Crystal, Symmetry, System, Theory, Remark, Result
orthorhombic LaTaFeSn₂, #65, 2 + 2 superlattice, GGA-PBEsol, -, E_form -0.18 eV atom⁻¹
cubic NiPdCuSb, #216, -, r²SCAN, -, density of states at the Fermi energy 0.45 per eV per atom
monoclinic Y₆BiAs₂S₃, #12, -, r²SCAN, -, ρ × λ (worst axis) 31.8 ×10⁻¹⁶ Ω m²
rhombohedral La₂Pd₂Se, #166, -, r2SCAN+rVV10, -, density of states at the Fermi energy 0.12 per eV per atom
triclinic ordered LaSe₁.₇₅S₀.₂₅, #1, -, r2SCAN+D4, -, elastic shear modulus 38 GPa; tensile modulus 96 GPa
monoclinic Sr₂Co(BO₃)₂, #12, -, HSE, -, maximum absolute site-projected moment within Co spheres 2.65 Bohr magnetons
hexagonal Tb₂RhSi₃, #194, -, r²SCAN, -, E_form -1.02 eV atom⁻¹
orthorhombic YbZr₂F₁₁, #72, -, r²SCAN, -, magnetization 0.058 T
monoclinic BaSe₃, #12, -, PET-OMat-S+D3(BJ) (machine-learned potential), -, wavenumber of the lowest-lying optical phonon at the Brillouin zone centre (negative if imaginary) 54.11 cm^-1
1T-ZrSe2, P-3m1, -, HSE06+SOC, -, relaxation-time-normalized electrical conductivity of the undoped crystal at 600 K 0.0041 ×10¹⁸ per Ω m s; relaxation-time-normalized electrical conductivity of the undoped crystal at 900 K 0.11 ×10¹⁸ per Ω m s
orthorhombic TbWC₂ (001) surface, #62, C termination above W, r²SCAN, -, specific surface energy 1.81 J/m2
1L InSe/Os(10-10), -, -, r2SCAN+rVV10, the sheet didn't stay whole, unrelaxed interfacial cleavage energy 3.499 J/m2; interface distance d 1.929 angstrom; WF of the contact 5.124 eV; vacuum level (VL) shift due to the added sheet -0.066 eV
monoclinic Pr₂CuFeO₆, #14, -, r2SCAN+U, 4f levels left out, computed Kane parameter Ep for the transition across the lowest direct bandgap 1.04 eV; computed absorption onset relative to the band gap 0.35 eV; double refraction for 589 nm light 0.048; real part of the complex refractive index at 589 nm 1.74
monoclinic Ag₂GeF₈, #12, -, r2SCAN+rVV10, -, largest sphere-integrated spin magnetic moment 0.53 Bohr magnetons
cubic Zr₃TiO, #221, -, r2SCAN+rVV10, -, B0 141 GPa
orthorhombic Ca₂ZnSnO₅, #36, -, r²SCAN, -, Ca RMS displacement per axis at 0 K 0.049 angstrom; Zn RMS displacement per axis at 0 K 0.041 angstrom; Sn RMS displacement per axis at 0 K 0.031 angstrom; O RMS displacement per axis at 0 K 0.056 angstrom
Ni₃GaTe₂, -, 2D slab, rVV10, -, E_form -0.17 eV atom⁻¹
Ca2FeH6, Fm-3m, -, r²SCAN, -, conduction-band effective mass 1.10 m0
C6H14Cl2N2O2Pt, Pc, -, HSE, -, computed E_gap 4.43 eV
monoclinic Rb₃Nd₂HoTe₆, #12, -, r2SCAN+rVV10, -, electron m* (∥ b) 0.43 m0; me*[100] 0.43 m0; me* (⊥ ab) 0.73 m0
orthorhombic Y₃PdN, #63, -, r²SCAN, -, density of states at the Fermi energy 0.59 per eV per atom
orthorhombic Na₃NO₄, #61, -, r²SCAN, -, volume 11.5 Å^3/atom
BaSnP, P4/nmm, -, r2SCAN+rVV10, -, Fermi-level DOS including spin-orbit effects 0.34 per eV per atom
"non-crystalline germanium-arsenic-tellurium-selenium (28 at.% Ge, 22 at.% As, 14 at.% Te and 36 at.% Se)", -, -, r2SCAN with HSE06's shift, a learned potential made the glass, RI at 1550 nm 3.244